First-principles data

* Cd₂Hg₂LaCs (P3̄m1): r²SCAN volume of the conventional unit cell (6 atoms) 203.8 Å³, volume per atom 33.97 Å³
* sodium nickel oxide (P2₁/c): BEEF-vdW cell volume V (8 atoms) 82.77 Å³